With r2SCAN, we obtain for ZrPb (space group Cmcm) a formation energy of -0.20 eV/atom.
Calculations on Sr2Mg2BiSb (space group P4/nmm) (2 + 2 superlattice) with PBEsol yield a formation energy of -0.71 eV/atom.
Calculations on Mg4LaIn3 (space group P4/mmm) with PET-OMat-S (machine-learned potential) yield a formation energy of -0.22 eV/atom.
With HSE06, we obtain for Nb5Ge (space group Cmmm) (remark: doubtful: it includes the strain energy of another functional's geometry) a formation energy of -0.23 eV/atom.
Calculations on MnNi2 (space group Cmmm) with r2SCAN yield a formation energy of -0.19 eV/atom.
With SCAN+rVV10, we obtain for SnF3 (space group Fm-3m) a formation energy of -2.54 eV/atom.
With r2SCAN+rVV10, we obtain for Sr8CuN2 (space group C2/m) a formation energy of -0.26 eV/atom.
Calculations on Sr3SeTe2 (space group Immm) with mBEEF (remark: doubtful: it includes the strain energy of another functional's geometry) yield a formation energy of -2.05 eV/atom.
With PET-OMAD-S (machine-learned potential), we obtain for Ti4BN3 (space group Pm-3m) a formation energy of -1.62 eV/atom.
With r2SCAN+SOC, we obtain for MoCu2 (space group R-3m) (remark: doubtful: it includes the strain energy of another functional's geometry) a formation energy of 0.30 eV/atom.
Calculations on Cr2IrB6 (space group Cmcm) with r2SCAN yield a formation energy of -0.30 eV/atom.
Calculations on rhombohedral titanium(III) fluoride with B3LYP yield a formation energy of -3.81 eV/atom. In experiments on it, the formation enthalpy is -343.1 kcal/mol (298 K).